Simulation summary

With r2SCAN, we obtain for Fe8Sn (I4/mmm) a magnetization of 2.16 T and a spin polarisation at the Fermi level of -52 %. With r2SCAN, we obtain for Ag6PdF12 (R-3) a magnetization of 0.084 T and a spin polarisation at the Fermi level of -100 %. With r2SCAN, we obtain for HfTiZnAl (P4mm) a magnetization of 0.19 T and a spin polarisation at the Fermi level of 15 %. Calculations on SrLa₂Ni (R3m) with r2SCAN yield a magnetization of 0.052 T. Calculations on HfTaFeCo (F4̄3m) with r2SCAN yield a magnetization of 0.38 T and a spin polarisation at the Fermi level of 58 %. With r2SCAN, we obtain for CrCo₂Pt₃ (Cmmm) a magnetization of 0.66 T and a spin polarisation at the Fermi level of -6 %. Calculations on PbV₂(P₂O₇)₂ (P1̄) with r2SCAN+U yield a magnetization of 0.18 T. With r2SCAN, we obtain for Sc₉MgIn₂ (P4/mmm) a magnetization of 0.22 T and a spin polarisation at the Fermi level of 60 %.